Computed values

PET-OMat-S (machine-learned potential) run on InAlN2 (P-6m2) finished: conventional cell volume = 51.65 Å³, number of formula units Z = 1, volume per atom = 12.91 Å³
PET-OMAD-S (machine-learned potential) run on Zn₅CdS₃Te₃ (P3m1) finished: cell volume = 292.0 Å³, number of atoms in the cell = 12
MS0 run on Zn₂PbS₃ (P3m1) finished: cell volume (Z = 1) = 143.3 Å³
EAM (force field) run on Au4Ag (I4/mmm) finished: cell volume V = 169.1 Å³, number of formula units Z = 2, volume per atom = 16.91 Å³
SevenNet-l3i5 (machine-learned potential) run on ZrPtSi (Pnma) finished: volume of the unit cell (Z = 4) = 199.6 Å³
PET-OMAD-S+D3(BJ) (machine-learned potential) run on MgZn2PBr3 (Pm) finished: unit cell volume = 175.2 Å³, number of atoms in the cell = 7, volume per atom = 25.03 Å³
B3LYP run on AuCaF₅ (P1̄) (remark: doubtful: it relaxed to a cell whose proportions differ from the given one's by over 8%) finished: conventional cell volume = 136.0 Å³, number of atoms in the cell = 7
PBEsol run on LaRh2Si2N (I4/mmm) finished: cell volume (12 atoms) = 187.4 Å³
PBEsol run on SnZn₂Pt₃ (P3̄m1) finished: conventional cell volume = 92.39 Å³, number of formula units Z = 1
HSE06 run on V₂W (Fd3̄m) finished: conventional cell volume = 333.3 Å³, number of atoms in the cell = 24, volume per atom = 13.89 Å³
LDA run on Ga₂InPAs₂ (Cm) finished: volume of the conventional unit cell = 276.3 Å³, number of atoms in the cell = 12
r2SCAN run on Fe₁₂CN₂ (C2/c) finished: conventional cell volume = 642.0 Å³, number of formula units Z = 4, volume per atom = 10.70 Å³